Crystal & Symmetry & Functional & Result \\
\hline
nitratine (sodium nitrate) & R$\bar{3}$c & GGA-PBE & volume of the conventional unit cell (hexagonal axes, 30 atoms) 393.3 Å³; volume per atom 13.11 Å³ \\
PbSnTe$_2$ & R$\bar{3}$m & GGA-PBE & volume of the conventional unit cell (hexagonal axes) 410.1 Å³; number of atoms in the cell 12 \\
ZrRe$_4$B$_5$ & Cmcm & r2SCAN meta-GGA & volume of the conventional unit cell 421.2 Å³; number of formula units Z 4 \\
Au2SnP2 & P-3m1 & PET-MAD-S 1.6 (machine-learned potential) & volume of the conventional unit cell 97.85 Å³; number of atoms in the cell 5 \\
Ca$_{12}$H$_4$Si$_3$O$_{16}$ & P$\bar{4}$ & r2SCAN meta-GGA & volume of the conventional unit cell 456.0 Å³; number of formula units Z 1; volume per atom 13.03 Å³ \\
La$_4$AlSbN & Cmcm & r2SCAN+rVV10 & volume of the conventional unit cell 816.5 Å³; number of formula units Z 4; volume per atom 29.16 Å³ \\
Mg$_2$Sc$_6$NO & Fm$\bar{3}$m & r2SCAN meta-GGA & volume of the conventional unit cell 727.5 Å³; number of atoms in the cell 40; volume per atom 18.19 Å³ \\
lead aluminate & P6$_3$22 & MACE-MPA-0 (machine-learned potential) & volume of the conventional unit cell 204.4 Å³; number of atoms in the cell 14; volume per atom 14.60 Å³ \\
Mg$_2$CdTeSe$_2$ & Imm2 & r2SCAN+rVV10 & volume of the conventional unit cell 346.4 Å³; number of atoms in the cell 12 \\
ThTc$_2$Si$_2$ & I4/mmm & SevenNet-l3i5 (machine-learned potential) & volume of the conventional unit cell 179.4 Å³; number of atoms in the cell 10; volume per atom 17.94 Å³ \\
AgIn$_2$SnBi & P3m1 & GGA-PBEsol & volume of the conventional unit cell (5 atoms) 134.1 Å³; volume per atom 26.83 Å³ \\
Cu$_2$SnAg & P$\bar{6}$m2 & RPBE & volume of the conventional unit cell (Z = 1) 76.71 Å³ \\